| Formula | Space group | System | Functional | Volume [Å³ per atom] |
|---|---|---|---|---|
| PbGe₂Si₅ | Pmm2, #25 | at 2 gigapascals | GFN1-xTB (tight binding) | 24 |
| Y₈MgNi₂Al | Imm2, #44 | - | r2SCAN meta-GGA | 26 |
| La₂NiIrO₆ | P1̄, #2 | - | r2SCAN+U | 12 |
| La5YN6 | C2/m | - | r2SCAN meta-GGA | 18 |